Calculated properties

CuGa<sub>3</sub>Sb<sub>2</sub>Te<sub>2</sub> [P-4m2, no. 115] | HSEsol | average volume per atom: 27.4 Å³ per atom
CuNpO4 [P21/c] | DFT (r2SCAN) | shear modulus G: 47.3 GPa | Young's modulus of elasticity: 125 GPa | Poisson ratio: 0.32 | mass per unit volume: 7.85 g/cm3 | K: 117 GPa | A<sub>U</sub>: 2.7
Ba<sub>2</sub>TmNbO<sub>6</sub> [Fm-3m, no. 225], magnesium substituting for thulium | r2SCAN with HSE06 band edges (remark: further charges may be stable) | number of unpaired non-4f electrons (q = +2): 1 | number of unpaired non-4f electrons (q = -1): 0.00
Cs<sub>3</sub>SbF<sub>6</sub> [R3, no. 146] | SevenNet-l3i5 (machine-learned potential) (remark: without LO-TO splitting) | ω<sub>max</sub>(Γ): 434 1/cm